P_Si in beta-silicon nitride was studied in HSE, where its metastable (0/+1) defect level above the top of the valence band equals 4.73 eV, its metastable (0/+1) defect level below the bottom of the conduction band equals 1.05 eV, its metastable (-1/0) defect level above the top of the valence band equals 3.31 eV, its metastable (-1/0) defect level below the bottom of the conduction band equals 2.47 eV, its metastable (-2/-1) defect level above the top of the valence band equals 5.28 eV and its metastable (-2/-1) defect level below the bottom of the conduction band equals 0.49 eV.

Si on Hf's site next to a vacancy of Hf in HfSiO4 (I41/amd) was studied in PBE0, where its metastable (-3/-2) defect level above the top of the valence band equals 2.32 eV.

Within HSE, the Va_Zr–Ta_Zr center in monoclinic zirconium dioxide (P2_1/c, no. 14) (remark: the host may rearrange around Ta_Zr–v_Zr(0)) is found to have a metastable (-1/0) defect level above the top of the valence band of 1.86 eV and a metastable (-1/0) defect level below the bottom of the conduction band of 3.35 eV.